DFT results

When CrAl6 in Cmcm (wavelength: 633, thickness: 10) is calculated with DFT (r2SCAN), the average C_abs/V of a small sphere in water (λ = 400–700 nm) is 7.1 μm² per μm³, the average C_abs/V of a small sphere in water (λ = 700–1350 nm) is 3.27 μm² per μm³ and the avg. imaginary dielectric constant from band-to-band transitions (800–2500 nm) is 48.2.